ScP<sub>2</sub> (space group P6/mmm, no. 191); AM05; unit-cell volume (Z = 1): 48.22 Å³
La<sub>2</sub>Ta<sub>2</sub>C<sub>3</sub> (space group C2/m, no. 12); DFT-r2SCAN; unit-cell volume: 246.6 Å³; number of atoms in the cell: 14
KCuZrS<sub>3</sub> (space group Cmcm, no. 63); HSEsol; unit-cell volume: 505.0 Å³; number of formula units Z: 4
HfAl<sub>8</sub> (space group I4/mmm, no. 139); DFT-HSE06; unit-cell volume (18 atoms): 303.7 Å³
Ti2As (space group I4/mmm); DFT-HSE06; unit-cell volume (Z = 4): 188.3 Å³
Ba<sub>2</sub>IrO<sub>3</sub> (space group Immm, no. 71); DFT-r2SCAN; unit-cell volume (12 atoms): 209.9 Å³
zinc diphosphate (Zn<sub>2</sub>P<sub>2</sub>O<sub>7</sub>) (space group P1, no. 1); DFT-HSE06; unit-cell volume (Z = 1): 160.6 Å³
In<sub>2</sub>Al<sub>2</sub>As<sub>3</sub>Sb (space group R3m, no. 160); PET-OMat-S (machine-learned potential); unit-cell volume (hexagonal axes): 671.1 Å³; number of formula units Z: 3; volume per atom: 27.96 Å³
LaCoZn (space group P-62m, no. 189); DFT-r2SCAN; unit-cell volume (Z = 3): 171.4 Å³; volume per atom: 19.05 Å³
SrCu3 (space group P-62m); DFT-r2SCAN; unit-cell volume: 83.36 Å³; number of formula units Z: 1
Ti<sub>2</sub>Au<sub>2</sub>AlGa<sub>3</sub> (space group Fmmm, no. 69); DFT-PBEsol; unit-cell volume: 502.1 Å³; number of formula units Z: 4
BaSiP<sub>2</sub>O<sub>8</sub> (space group C2/m, no. 12); MACE-MPA-0 (machine-learned potential); unit-cell volume: 312.7 Å³; number of atoms in the cell: 24
Gd<sub>5</sub>Ga<sub>2</sub>Al (space group I4/mcm, no. 140); PBE+U; unit-cell volume (32 atoms): 845.1 Å³
NbPCl (space group P-6m2, no. 187); PBE+D3(BJ); unit-cell volume (12 atoms): 221.3 Å³
YCu<sub>2</sub>BiO<sub>2</sub>Se<sub>2</sub> (space group Cmm2, no. 35); MACE-MPA-0 (machine-learned potential); unit-cell volume: 835.6 Å³; number of atoms in the cell: 48; volume per atom: 17.41 Å³
Fe<sub>3</sub>PtN (space group Pm-3m, no. 221); DFT-PBEsol; unit-cell volume (5 atoms): 54.69 Å³; volume per atom: 10.94 Å³
Rb<sub>2</sub>PoBr<sub>6</sub> (space group I4/m, no. 87); r2SCAN0+SOC; unit-cell volume (Z = 2): 658.5 Å³
CdI2-type MgI2 (space group P-3m1); revPBE (remark: it relaxed far from the starting structure); unit-cell volume: 149.7 Å³; number of atoms in the cell: 3
Zr<sub>5</sub>InGa<sub>2</sub> (space group I4/mcm, no. 140); DFT-r2SCAN; unit-cell volume: 682.2 Å³; number of formula units Z: 4
SmSiO<sub>2</sub>N (space group P4/mmm, no. 123); DFT-PBE; unit-cell volume (Z = 1): 50.05 Å³
CsAu<sub>4</sub>Bi<sub>12</sub> (space group Im-3, no. 204); r2SCAN+rVV10; unit-cell volume (Z = 2): 1054 Å³
Na<sub>3</sub>MoO<sub>4</sub> (space group P-1, no. 2); r2SCAN+U; unit-cell volume: 192.5 Å³; number of formula units Z: 2; volume per atom: 12.03 Å³
NaInSe<sub>2</sub> (space group R-3m, no. 166); PBEsol+D3(BJ); unit-cell volume (hexagonal axes, 12 atoms): 270.4 Å³
InBAl<sub>2</sub>N<sub>4</sub> (space group P3m1, no. 156); DFT-PBE; unit-cell volume (Z = 1): 85.99 Å³; volume per atom: 10.75 Å³
Cs<sub>2</sub>KInCl<sub>6</sub> (space group R-3, no. 148); vdW-DF3-opt1; unit-cell volume (hexagonal axes, 30 atoms): 941.7 Å³
CuScSe<sub>2</sub> (space group P-3m1, no. 164); r2SCAN+rVV10; unit-cell volume: 167.8 Å³; number of formula units Z: 2
NaAg<sub>2</sub>Al<sub>3</sub>O<sub>6</sub> (space group C2/m, no. 12); r2SCAN+D4; unit-cell volume: 242.0 Å³; number of formula units Z: 2
HfZrNbSb (space group I4/mmm); r2SCAN+D3(BJ)-ATM; unit-cell volume (Z = 4): 330.4 Å³
MgZn3O4 (space group Pm); AM05; unit-cell volume: 191.8 Å³; number of atoms in the cell: 16; volume per atom: 11.99 Å³
Ca3AlN3 (space group P21/c); DFT-r2SCAN; unit-cell volume: 407.1 Å³; number of atoms in the cell: 28; volume per atom: 14.54 Å³
HfSnS<sub>2</sub>Se<sub>2</sub> (space group Cm, no. 8); DFT-PBEsol; unit-cell volume (Z = 4): 583.5 Å³; volume per atom: 24.31 Å³
Ti<sub>2</sub>CoPdCu<sub>2</sub>Al<sub>2</sub> (space group P-4m2, no. 115); DFT-r2SCAN; unit-cell volume: 108.8 Å³; number of atoms in the cell: 8